DFT results

According to DFT (r2SCAN), tetragonal AlCaO4Y (I4mm, no. 107) has an elastic tensor component C11 of 320 GPa, an elastic tensor component C12 of 82.5 GPa, an elastic tensor component C13 of 123 GPa, an elastic tensor component C33 of 329 GPa, an elastic tensor component C44 of 125 GPa and an elastic tensor component C66 of 122 GPa.
At the r2SCAN+rVV10 and r2SCAN level, monoclinic HLiO3PTl (C2, no. 5) shows an elastic tensor component C44 of 13.3 GPa, an elastic tensor component C55 of 8.2 GPa, an elastic tensor component C66 of 10.5 GPa, an elastic tensor component C15 of -1.7 GPa, an elastic tensor component C25 of -3.6 GPa and an elastic tensor component C35 of -6.4 GPa.
At the r2SCAN+rVV10 level, triclinic C10H8CdClN3S (P-1, no. 2) shows an elastic tensor component C45 of 2.8 GPa, an elastic tensor component C46 of -0.5 GPa and an elastic tensor component C56 of 0.3 GPa.
According to r2SCAN+rVV10, YAgTeSe (P21) has an elastic tensor component C11 of 73.8 GPa, an elastic tensor component C12 of 42.2 GPa, an elastic tensor component C13 of 42.5 GPa, an elastic tensor component C22 of 84.1 GPa, an elastic tensor component C23 of 40.9 GPa and an elastic tensor component C33 of 79.8 GPa.
According to r2SCAN+rVV10, monoclinic BiIn3S6 (P21/m, no. 11) has an elastic tensor component C11 of 95.9 GPa, an elastic tensor component C12 of 30.6 GPa, an elastic tensor component C13 of 29.0 GPa, an elastic tensor component C22 of 111 GPa, an elastic tensor component C23 of 24.0 GPa and an elastic tensor component C33 of 49.8 GPa.
According to DFT (r2SCAN), YZn2Al (Cmcm) has an elastic tensor component C11 of 166 GPa, an elastic tensor component C12 of 36.9 GPa, an elastic tensor component C13 of 61.9 GPa, an elastic tensor component C22 of 180 GPa, an elastic tensor component C23 of 30.0 GPa and an elastic tensor component C33 of 146 GPa.
According to DFT (r2SCAN), orthorhombic ordered Sr0.5Ca0.5PtSn2 (Amm2, no. 38) has an elastic tensor component C44 of 25.2 GPa, an elastic tensor component C55 of 15.9 GPa and an elastic tensor component C66 of 56.3 GPa.
At the DFT (r2SCAN) level, orthorhombic N6OP4 (Pnnm, no. 58) shows an elastic tensor component C11 of 181 GPa, an elastic tensor component C12 of 118 GPa, an elastic tensor component C13 of 131 GPa, an elastic tensor component C22 of 281 GPa, an elastic tensor component C23 of 103 GPa and an elastic tensor component C33 of 386 GPa.
At the r2SCAN+rVV10 level, triclinic C18H12Lu2O14 (P-1, no. 2) shows an elastic tensor component C24 of 6.8 GPa, an elastic tensor component C25 of -9.4 GPa, an elastic tensor component C26 of -8.1 GPa, an elastic tensor component C34 of 23.1 GPa, an elastic tensor component C35 of -13.4 GPa and an elastic tensor component C36 of 8.5 GPa.
At the r2SCAN+rVV10 level, NaLiB2N2H10 (P-1) shows an elastic tensor component C11 of 27.9 GPa, an elastic tensor component C12 of 11.6 GPa, an elastic tensor component C13 of 12.4 GPa, an elastic tensor component C22 of 25.4 GPa, an elastic tensor component C23 of 15.9 GPa and an elastic tensor component C33 of 44.1 GPa.
According to DFT (r2SCAN), rhombohedral Li8Se6Th (R-3, no. 148) has an elastic tensor component C11 of 62.7 GPa, an elastic tensor component C12 of 24.6 GPa, an elastic tensor component C13 of 20.7 GPa, an elastic tensor component C33 of 77.4 GPa, an elastic tensor component C44 of 25.4 GPa and an elastic tensor component C14 of 1.0 GPa.
At the r2SCAN+U+rVV10 level, monoclinic C4H8MnN2O6 (C2/c, no. 15) shows an elastic tensor component C46 of -1.9 GPa.